Calculated properties

According to r²SCAN, Al5Zr2Si (C2/m, monoclinic) has a unit cell volume of 272.5 Å³, a number of formula units Z of 2 and a volume per atom of 17.03 Å³.
According to AM05, Au2AgPt3Ca3Sr3 (C2, monoclinic) has a unit cell volume (24 atoms) of 606.0 Å³.
At the PBEsol level, AlNb (P4/nmm, tetragonal) shows a unit cell volume of 67.93 Å³ and a number of formula units Z of 2.
At the SevenNet-0 (machine-learned potential) level, MgCa4S5 (Immm, orthorhombic) shows a unit cell volume of 445.9 Å³, a number of atoms in the cell of 20 and a volume per atom of 22.30 Å³.
According to r²SCAN+U, Mg4Fe8SiO32S7F8 (P1, triclinic) has a unit cell volume (Z = 1) of 722.4 Å³ and a volume per atom of 12.04 Å³.
At the r²SCAN+rVV10 level, InCuAgSc (F-43m, cubic) shows a unit cell volume (Z = 4) of 279.1 Å³.
At the PET-OMAD-S (machine-learned potential) level, PdY3Ba (Pm-3m, cubic) shows a unit cell volume of 167.9 Å³ and a number of formula units Z of 1.
At the r²SCAN level, wurtzite-derived Zn2PN3 shows a unit cell volume of 250.6 Å³, a number of formula units Z of 4 and a volume per atom of 10.44 Å³.